| compound | theory | remark | result |
|---|---|---|---|
| Im-3m Ta(100) on P21/c GeS2(001) | r2SCAN+rVV10 | this method failed a lab check: work of separation | work of separation 3.73 J/m² |
| Fm-3m Cu(110) on P4/nmm LaCuOSe(101) | r2SCAN+rVV10 | this method failed a lab check: work of separation | work of separation 1.30 J/m² |
| AcOBr(001) [P4/nmm] covered by RbIO3(11-20) [R3m] | r2SCAN+rVV10 | - | work of separation 0.368 J/m²; shortest distance across 2.73 Å; interface dipole -1.20 eV |
| Ir(001) on AlN(11−20) (wurtzite structure) | r2SCAN+rVV10 | this method failed its lab check | work of separation 3.09 J/m²; work of adhesion (at most twice the metal's surface energy) 3.09 J/m²; contact angle 97 degrees |
| I4/mcm Fe2B(001) on F-43m BeSe(100) | r2SCAN+rVV10 | this method failed a lab check: work of separation | work of separation 1.87 J/m² |
| Pnma BaCu2Se2(001) on Pnnm FeP2(010) | r2SCAN+rVV10 | - | work of separation 1.46 J/m²; shortest distance across 2.20 Å; interface dipole -0.34 eV |
| Pna21 BiInO3(110) on Fm-3m CaSe(100) | r2SCAN+rVV10 | - | work of separation 0.63 J/m²; shortest distance across 2.26 Å; interface dipole -0.26 eV |
| La2O3(0001) [P-3m1] covered by BaTe(100) [Fm-3m] | r2SCAN+rVV10 | - | work of separation 0.650 J/m²; shortest distance across 2.58 Å; interface dipole 0.113 eV |